compound  space group  case  functional  density of states within about 0.4 eV of the Fermi energy [states/eV per atom]  spin polarisation in the vicinity of the Fermi level [%]  total magnetization of the cell [μ_B]  maximum spin magnetic moment on a single atom [μ_B]
Fe3CoNi8  Cmmm  neutral Fe vacancy (next to 1 Co and 11 Ni), 24-atom cell  r2SCAN  0.590  -52.53  29.78  3.129